First-principles data

[r2SCAN] RuNi3Pt2 (P3m1, No. 156): total magnetic moment per atom = 0.34 Bohr magnetons per atom
[r²SCAN+rVV10] FeCrTe4 (P2/m, No. 10): total magnetic moment per atom = 0.00 Bohr magnetons per atom